Simulation summary

With DFT-r2SCAN, we obtain for YRhAg2 [P4/mmm, tetragonal] a states at the Fermi level of 0.25 per eV per atom.
With DFT-r2SCAN, we obtain for Zr2RuPdSb2 [I-42d, tetragonal] an electronic permittivity of 16.6, an ionic permittivity of 7.55, a refractive index of 4.07, a birefringence of 0.024, a reflectance below the gap of 0.367 and an electronic polarisability of 25.4 Å³ per formula unit.